Simulation summary

compound; symmetry; system; theory; remark; result
a-ZrO2 covered by crystalline Nb3TiC4, with 7 interfacial O atoms per nm²; -; -; r2SCAN; "a learned potential made the glass; this method failed its lab check"; effective work function 4.058 eV
Ca2Ir4ZnSi3; P-4m2; in the unit cell of Ca2Ir4ZnGe3; r2SCAN; -; "elastic stiffness coefficient c33 180.2 GPa; elastic stiffness coefficient c44 47.12 GPa; Poisson's ratio from the Hill-averaged bulk and shear moduli 0.313; speed of sound (longitudinal, polycrystalline) 4.572 km/s; transverse elastic wave velocity in the polycrystal 2.385 km/s; θ_D from elastic constants 304.1 K"